Within AM05, Ag4 Nb1 Pt1 (F$\bar{4}$3m, No. 216) is found to have a D(E) averaged from about 0.2 eV below to about 0.2 eV above E$_{F}$ of 0.699 states/eV per atom.
Hf2 N4 Sc3 (R$\bar{3}$m, No. 166) (-0.5% uniaxial strain along [0001]) was studied in r2SCAN+D3(BJ)-ATM, where its D(E) averaged from about 0.2 eV below to about 0.2 eV above E$_{F}$ equals 0.315 states/eV per atom, its E(ε) − E(0) equals 0.296 meV atom⁻¹ and its σ (uniaxial, tension positive) equals -1.561 GPa.
A (11$\bar{2}$0) slab of C1 Hf1 S1 Zr1 (R3m, No. 160) (5.0 Å film) was studied in r2SCAN+rVV10, where its D(E) averaged from about 0.2 eV below to about 0.2 eV above E$_{F}$ equals 0.438 states/eV per atom.
Within hybrid DFT (HSE06), Mo2 V1 (C2/m, No. 12) is found to have a D(E) averaged from about 0.2 eV below to about 0.2 eV above E$_{F}$ of 0.449 states/eV per atom.
SnTiGe2Te2 (P4mm) (-1.2% uniaxial strain along [001]) was studied in DFT (LDA), where its D(E) averaged from about 0.2 eV below to about 0.2 eV above E$_{F}$ equals 0.439 states/eV per atom, its E(ε) − E(0) equals 0.757 meV atom⁻¹ and its σ (uniaxial, tension positive) equals -1.004 GPa.
Within mBEEF, Br5 Rb2 V1 (I4mm, No. 107) (remark: doubtful: the average over energy may be far from the value at the Fermi level itself, and can even change the other way) is found to have a D(E) averaged from about 0.2 eV below to about 0.2 eV above E$_{F}$ of 0.697 states/eV per atom.
Within DFT (LDA), Se2 Ta1 Te2 W1 (P3m1, No. 156) (-0.5% biaxial strain in the (0001) plane) is found to have a D(E) averaged from about 0.2 eV below to about 0.2 eV above E$_{F}$ of 0.516 states/eV per atom.
Within SG4, Ni2AuSn4 (R-3m) is found to have a D(E) averaged from about 0.2 eV below to about 0.2 eV above E$_{F}$ of 0.383 states/eV per atom.